Computed values

Within r2SCAN, the a-B0.8La0.2O1.5–GaN interface (remark: a learned potential made the glass) is found to have a dielectric film density of 3.041 g cm⁻³ and an optical dielectric constant of the insulator of 2.579. amorphous Hf0.9Si0.1O1.45N0.36 on monolayer WS2 was studied in r2SCAN (remark: a learned potential made the glass; this method failed its lab check), where its dielectric film density equals 8.621 g cm⁻³ and its optical dielectric constant of the insulator equals 4.450. Within r2SCAN, the a-P0.7Ga0.3O2.2–GaN interface (remark: a learned potential made the glass) is found to have a dielectric film density of 2.578 g cm⁻³ and an optical dielectric constant of the insulator of 2.176. the a-Si0.7Y0.3O1.85–InGaAs2 interface was studied in r2SCAN (remark: a learned potential made the glass; this method failed its lab check), where its dielectric film density equals 3.134 g cm⁻³ and its optical dielectric constant of the insulator equals 2.604. the a-Ba2Ga2O5–4H-SiC interface was studied in r2SCAN (remark: a learned potential made the glass), where its dielectric film density equals 5.023 g cm⁻³ and its optical dielectric constant of the insulator equals 3.243. Within r2SCAN, amorphous Si0.8Al0.2O1.63N0.18 on 4H-SiC (remark: a learned potential made the glass) is found to have a dielectric film density of 2.386 g cm⁻³ and an optical dielectric constant of the insulator of 2.345. amorphous La0.7Al0.3O1.5 on 4H-SiC was studied in r2SCAN (remark: a learned potential made the glass), where its dielectric film density equals 5.41 g cm⁻³ and its optical dielectric constant of the insulator equals 3.78. Within r2SCAN, the a-B0.6Y0.4O1.5–4H-SiC interface (remark: a learned potential made the glass) is found to have a dielectric film density of 3.385 g cm⁻³ and an optical dielectric constant of the insulator of 2.825.